r2SCAN+rVV10 run on C20H14I2N4O2 (P-1, #2) finished: main component V_zz of the EFG tensor at O = -13.9 ×10²¹ V/m², asymmetry parameter of the electric field gradient at O = 0.40, absolute value of the nuclear quadrupole coupling constant of oxygen = 8.58 MHz, highest ν_NQR(O) = 2.50 MHz, main component V_zz of the EFG tensor at I = 135 ×10²¹ V/m², asymmetry parameter of the electric field gradient at I = 0.04
HSE06+SOC run on Ti2Pt2GaSb (I-42d, #122), p-type transport finished: maximum power factor per unit relaxation time (PF/τ) at 300 K = 13 ×10¹⁰ W/(m K² s), maximum power factor per unit relaxation time (PF/τ) at 600 K = 25 ×10¹⁰ W/(m K² s), maximum power factor per unit relaxation time (PF/τ) at 900 K = 31 ×10¹⁰ W/(m K² s)
r2SCAN+SOC run on ThP2O7 (Pa-3), holes (remark: The holes are so heavy that they may hop rather than move in bands, which the calculation assumes) finished: S (300 K, doping 1e+18 cm⁻³) = 784 μV/K, S (300 K, doping 1e+19 cm⁻³) = 586 μV/K, S (300 K, doping 1e+20 cm⁻³) = 387 μV/K, S (300 K, doping 1e+21 cm⁻³) = 186 μV/K
SevenNet-l3i5 (machine-learned potential) run on BaCu2SiTe3Se (Cm, #8) finished: frequency of the lowest Γ-point optical mode (negative values denote imaginary frequencies) = 22.44 1/cm
r²SCAN run on antifluorite Mg2Sn (Fm-3m, #225) finished: average atomic basin volume of magnesium from Bader analysis = 8.2 Å3, average atomic basin volume of tin from Bader analysis = 60.9 Å3
r2SCAN+rVV10 run on Ti2AlN(0001) on top of KTbS2(0001) finished: minimum atom–atom distance between film and substrate = 3.74 Å, dipole potential step across the interface = 2.79 eV
r²SCAN run on La2RhAg (P21/m, #11) finished: C11 = 59.8 GPa, C12 = 56.2 GPa, C13 = 38.4 GPa, C22 = 69.7 GPa, C23 = 56.0 GPa, C33 = 68.9 GPa
HSE06 run on GaAlN2 (Pmc21, #26) finished: theoretical lowest direct bandgap = 4.38 eV
r2SCAN+rVV10 run on Y5As4Te (Immm, #71) finished: DOS at the Fermi level = 0.19 per eV per atom
r2SCAN with HSE06 band edges run on ilmenite-type ZnTiO3 (R-3, #148), Li(Zn), at the chemical potential limit most favorable to the defect finished: energy of defect formation with the Fermi level at the gap centre = 0.25 eV
r2SCAN+SOC run on PtPdIn (C2/m) finished: ΔE_f = -0.50 eV atom⁻¹
r²SCAN run on ScPdZn (Cmcm, #63), (010) facet, terminated by half a plane of Zn over Pd finished: surface relaxation Δz of the outer Zn atoms (relative to the slab center, outward positive) = -0.12 Å
r2SCAN+U+rVV10 run on AgVI3 (R-3, #148) finished: electron DOS effective mass = 3.7 m0, effective DOS N_c (T = 300 K) = 1.8e+20 per cm³, splitting between the lowest CB and the next like-spin CB = 0.01 eV, energy separation to the opposite-spin conduction band minimum = 0.07 eV, m_h* = 2.6 m0, effective hole mass for density of states calculations = 4.3 m0
r²SCAN run on Mg4GaBi2 (P1) finished: theoretical energy band gap = 0.00 eV
HSE06 run on Al(001)/GaAs(001) interface with As termination and N on the As site, 2D concentration of 1.56×10¹⁴ atoms per cm² (remark: an idealized interface; the same calculation in r2SCAN failed its lab check on Si and Ge) finished: E_rel (As site, GaAs interior, main interface site = 0) = 0.76 eV, relative energy (substituting for As in atomic layer 3 of GaAs, vs. main interface site) = 0.68 eV, relative energy when substituting for As in the first GaAs atomic layer (main interface site = 0) = 0.00 eV
r2SCAN+rVV10 run on SrYAuTe3 (P21/m) finished: shear modulus of elasticity = 15.3 GPa, Young's modulus E = 40.6 GPa, Poisson ratio = 0.33, mass density = 6.79 g/cm3, B = 38.7 GPa, A^U = 3.9
r2SCAN+rVV10 run on Ag(100) on top of Ni3Sn4(001) finished: work of interfacial separation = 2.12 J/m^2, minimum atom–atom distance between film and substrate = 2.77 Å, contact potential across the interface = -0.0756 eV
r²SCAN run on TlSe (I4/mmm) finished: bulk modulus = 44 GPa; vs observed: TlSe (TlSe type (TlSe I), I4/mcm): bulk modulus = 26.8 GPa (polycrystal, 298 K, high-pressure X-ray diffraction)
r2SCAN+rVV10 run on Bi3AuS5 (C2/m, #12) finished: hole mass m_h at 17 degrees from [101] = 0.26 m0, b-axis hole mass m_h,b = 0.35 m0, hole mass m_h at 8 degrees from [10−1] = 0.49 m0
r²SCAN run on Cr2PdAu6 (C2/m, #12) finished: unscreened plasma frequency = 4.17 eV, √⟨v_F²⟩ = 6.10 ×10⁵ m/s, product of electrical resistivity ρ and carrier mean free path λ = 18.6 ×10⁻¹⁶ Ω m², plasma frequency along the direction where it is lowest = 3.60 eV, maximum plasma energy ħω_p = 4.53 eV, ρλ along the most favorable axis = 16.6 ×10⁻¹⁶ Ω m²
r2SCAN+rVV10 with HSE06 band edges run on ZrTe2(0001) contact on LiBr(100) (remark: this method failed a lab check: a barrier's change between two metals on one substrate) finished: Schottky barrier Φ_n = 3.82 eV, Schottky barrier Φ_p = 2.31 eV
PBEsol run on HgBe7S5Se3 (P3m1, #156) finished: frequency of the lowest Γ-point optical mode (negative values denote imaginary frequencies) = 27.96 1/cm
r²SCAN run on Ti2RhZn (P4/mmm, #123) finished: imaginary part of the interband dielectric function at 3 eV = 13, imaginary part of the interband dielectric function at 5 eV = 9.4
HISS run on CuAlGaS3Br (Cm, #8), under +3% shear between [001] and [010] finished: theoretical energy band gap = 3.05 eV